When Rh4GdB4 (space group No. 137) is calculated with r2SCAN, the formation energy is -0.62 eV/atom.
When C7H5NO5Sr (space group No. 2) is calculated with r²SCAN+rVV10, the formation energy relative to the convex hull is 161 meV atom⁻¹, the cohesive energy Ec is 5.44 eV/atom and the ρ is 2.39 g/cm^3.
When ferroelectric lithium niobate is calculated with AFQMC on cohesion (with the RPA's size correction), the AFQMC cohesive energy is 6.181 eV/atom and the proportion of the cohesion energy arising from correlation effects is 40 %.
When YHg (space group Pm-3m) is calculated with r²SCAN+rVV10, the formation energy is -0.62 eV/atom.
When KGa2Te6Cl9 (space group P1) (start: HSE06) is calculated with G0W0@HSE06, the minimum direct G0W0 band gap (HSE06 starting point) is 3.23 eV and the difference between the lowest direct and fundamental band gaps (E_dir − Eg) from G₀W₀ on top of HSE06 is 0.04 eV.
When ZnMgSeS (space group No. 160) (absolute temperature 600 K) is calculated with r2SCAN, the 50% quantile of the κL-weighted phonon frequency distribution is 54 cm-1 and the 90% quantile of the κL-weighted phonon frequency distribution is 138 cm-1.
When SnCdSe2 (space group No. 123) is calculated with HSE06, the lowest zone-center optical phonon frequency (negative if imaginary) is 24.15 cm-1.
We ran r²SCAN+rVV10 on C4H6BF4LiO2 (space group No. 19) and found that its formation energy relative to the convex hull is 111 meV atom⁻¹, its cohesive energy Ec is 4.80 eV/atom and its ρ is 1.74 g/cm^3.